DFT results

Crystal	Space group	Theory	Result
Zn₅Au₅Ag₂	C2/m, #12	r2SCAN meta-GGA	energy above hull 40 meV/atom; cohesive energy 2.68 eV/atom; states at Fermi level 0.26 per eV per atom; unenhanced Sommerfeld coefficient 7.4 mJ/(mol K²); density 13.12 g/cm³; formation energy with spin-orbit coupling -0.167 eV/atom
GaZn₂PtCa	Imm2, #44	r2SCAN meta-GGA	energy above hull 90 meV/atom; cohesive energy 3.26 eV/atom; states at Fermi level 0.45 per eV per atom; unenhanced Sommerfeld coefficient 5.30 mJ/(mol K²); density 7.86 g/cm³; formation energy with spin-orbit coupling -0.544 eV/atom
Bi₃NiTe	P2₁/m, #11	r²SCAN+rVV10	energy above hull 68 meV/atom; cohesive energy 3.05 eV/atom; states at Fermi level 0.37 per eV per atom; unenhanced Sommerfeld coefficient 4.35 mJ/(mol K²); density 9.60 g/cm³; formation energy with spin-orbit coupling 0.007 eV/atom
CsEu2Cl6	P-31m	r²SCAN+rVV10	energy above hull 36 meV/atom; cohesive energy 4.08 eV/atom; states at Fermi level 1.04 per eV per atom; unenhanced Sommerfeld coefficient 22.14 mJ/(mol K²); density 3.28 g/cm³
Ru₁₂La₂As₇	P-6, #174	r2SCAN meta-GGA	energy above hull 47 meV/atom; cohesive energy 5.39 eV/atom; states at Fermi level 0.45 per eV per atom; unenhanced Sommerfeld coefficient 22.3 mJ/(mol K²); density 10.03 g/cm³
VTa₂Te₄	C2/m, #12	r2SCAN meta-GGA	energy above hull 34 meV/atom; cohesive energy 4.69 eV/atom; states at Fermi level 0.52 per eV per atom; unenhanced Sommerfeld coefficient 8.61 mJ/(mol K²); density 9.03 g/cm³; formation energy with spin-orbit coupling -0.440 eV/atom
W₅VTa₄	P4/mmm, #123	r2SCAN meta-GGA	energy above hull 50 meV/atom; cohesive energy 7.71 eV/atom; states at Fermi level 0.77 per eV per atom; unenhanced Sommerfeld coefficient 18.3 mJ/(mol K²); density 17.19 g/cm³; formation energy with spin-orbit coupling -0.073 eV/atom
Hf₃InN₂	P6₃/mmc, #194	r2SCAN meta-GGA	energy above hull 27 meV/atom; cohesive energy 6.55 eV/atom; states at Fermi level 0.39 per eV per atom; unenhanced Sommerfeld coefficient 5.52 mJ/(mol K²); density 12.53 g/cm³; formation energy with spin-orbit coupling -1.369 eV/atom